Within r²SCAN+rVV10, orthorhombic GdO(IO₃) (space group No. 29) is found to have a magnetic moment per formula unit of 0.00 μB.
monoclinic Pt₁₃V₈O₄₂ (space group No. 12) was studied in r²SCAN+U (remark: the magnetic order is undecided), where its net magnetic moment equals 4.00 μB per formula unit.